DFT results

| crystal | symmetry | method | result |
|---|---|---|---|
| PbZr3O8 | I-42m | DFT (r2SCAN) | n (E ⊥ c) 2.396; refractive index for light polarized along the c axis 2.239 |
| YAgO2 | Pnma | DFT (r2SCAN) | conduction-band effective mass along c 0.68 m0; me* along a 1.1 m0; electron effective mass along the b axis 1.1 m0 |
| RbAuC2 | P4/mmm | DFT (r2SCAN) | number of electrons in occupied 4p states per Rb atom 6.0; occupied Rb 4p band center relative to the valence band maximum -10.08 eV; number of electrons in occupied 5d states per Au atom 9.5; occupied Au 5d band center relative to the valence band maximum -2.85 eV; number of electrons in occupied 2p states per C atom 3.3; occupied C 2p band center relative to the valence band maximum -2.94 eV |
| Rb2LiMoF6 | Fm-3m | PET-OMat-S (machine-learned potential) | V/N 15 A^3/atom |